DFT results

Task: estimate the PET-OMAD-S (machine-learned potential) result for Cu2HgSnSe3Te (space group Cm).
Answer: unit cell volume (16 atoms) 406.4 Å³

Task: estimate the r²SCAN result for K8HfMo6O24 (space group P2_1/c).
Answer: unit cell volume (Z = 2) 1382 Å³

Task: estimate the PBE result for HfSiO4 (space group F-43m).
Answer: unit cell volume 559.7 Å³ and number of atoms in the cell 24

Q: What does r²SCAN give for Mg (space group P63/mmc)?
A: The unit cell volume is 195.1 Å³ and the number of atoms in the cell is 8.

Task: estimate the HSE06 result for SrMg5N2Sb2 (space group I4/mmm).
Answer: unit cell volume (20 atoms) 365.0 Å³ and volume per atom 18.25 Å³

Q: What does LDA give for PbCdSn2Se4 (space group P2/m)?
A: The unit cell volume (Z = 1) is 201.0 Å³.

Task: estimate the MACE-MPA-0 (machine-learned potential) result for hexagonal InGaO3 (space group P63/mmc).
Answer: unit cell volume (Z = 2) 120.1 Å³

Q: What does PET-OMat-S (machine-learned potential) give for NaIn4I5 (space group R-3m)?
A: The unit cell volume (hexagonal axes) is 1259 Å³, the number of atoms in the cell is 30 and the volume per atom is 41.98 Å³.

Task: estimate the r²SCAN result for WPt9Al2 (space group P4/mmm).
Answer: unit cell volume 179.6 Å³, number of formula units Z 1 and volume per atom 14.97 Å³

Task: estimate the MACE-MPA-0 (machine-learned potential) result for NaBiTi2O6 (space group C2/m).
Answer: unit cell volume 318.8 Å³ and number of atoms in the cell 20

Task: estimate the HSE06 result for BaSrAl4O8 (space group P-31m).
Answer: unit cell volume 190.2 Å³ and number of atoms in the cell 14

Task: estimate the r2SCAN+rVV10 result for LiSbS2 (space group Fdd2).
Answer: unit cell volume 657.0 Å³ and number of atoms in the cell 32

Q: What does PET-OMat-S (machine-learned potential) give for Ti2RuAl (space group Fm-3m)?
A: The unit cell volume (Z = 4) is 246.6 Å³ and the volume per atom is 15.41 Å³.

Task: estimate the MACE-MPA-0 (machine-learned potential) result for SrTiIrGa (space group F-43m).
Answer: unit cell volume 290.2 Å³ and number of atoms in the cell 16

Q: What does r2SCAN+SOC give for GeTiO3 (space group P4mm)?
A: The unit cell volume is 62.80 Å³ and the number of atoms in the cell is 5.

Q: What does CHGNet 0.3.0 (machine-learned potential) give for CdTiO3 (space group Imma)?
A: The unit cell volume (Z = 4) is 229.5 Å³.

Q: What does PBEsol give for HfSnS4 (space group Imma)?
A: The unit cell volume is 546.7 Å³ and the number of formula units Z is 4.

Q: What does optPBE-vdW give for Y2Sc3N5 (space group R3m)?
A: The unit cell volume (hexagonal axes, Z = 3) is 485.8 Å³.

Task: estimate the PBEsol result for Ti3N2 (space group R3m).
Answer: unit cell volume (hexagonal axes) 165.3 Å³ and number of atoms in the cell 15

Q: What does SevenNet-l3i5 (machine-learned potential) give for Nb2S5 (space group I4/mmm)?
A: The unit cell volume (14 atoms) is 495.8 Å³ and the volume per atom is 35.41 Å³.

Task: estimate the r²SCAN result for BeS2 (space group Pa-3).
Answer: unit cell volume 170.5 Å³, number of formula units Z 4 and volume per atom 14.21 Å³

Task: estimate the r²SCAN result for NbO2F (space group Imma).
Answer: unit cell volume (Z = 4) 243.4 Å³ and volume per atom 15.21 Å³

Task: estimate the r²SCAN result for Li2LaGaO4 (space group I-42m).
Answer: unit cell volume (16 atoms) 184.9 Å³ and volume per atom 11.56 Å³

Task: estimate the r²SCAN result for Hf4SeS3 (space group P-6m2).
Answer: unit cell volume 141.4 Å³ and number of atoms in the cell 8

Task: estimate the PET-OMat-S+D3(BJ) (machine-learned potential) result for chalcopyrite LiInS2.
Answer: unit cell volume 354.2 Å³ and number of formula units Z 4

Q: What does r²SCAN give for CsNdO2 (space group R-3m)?
A: The unit cell volume (hexagonal axes, 12 atoms) is 240.6 Å³ and the volume per atom is 20.05 Å³.

Q: What does MS-B86bl give for Ga2Al2As3Sb (space group R3m)?
A: The unit cell volume (hexagonal axes) is 599.7 Å³, the number of formula units Z is 3 and the volume per atom is 24.99 Å³.

Q: What does PET-OMat-S+D3(BJ) (machine-learned potential) give for InAu2AsSe4 (space group P1)?
A: The unit cell volume is 209.7 Å³ and the number of formula units Z is 1.

Q: What does MACE-MPA-0 (machine-learned potential) give for ZnIn2O4 (space group I4/mmm)?
A: The unit cell volume (14 atoms) is 175.6 Å³.

Task: estimate the HSE06 result for SrCaPb2TeSe2S (space group Pm).
Answer: unit cell volume 238.8 Å³ and number of formula units Z 1

Task: estimate the PBEsol result for PbCdSn2Se2S2 (space group C2/m).
Answer: unit cell volume (16 atoms) 394.9 Å³ and volume per atom 24.68 Å³

Task: estimate the MS-B86bl result for ScRhIr2 (space group P4/mmm).
Answer: unit cell volume 59.61 Å³, number of atoms in the cell 4 and volume per atom 14.90 Å³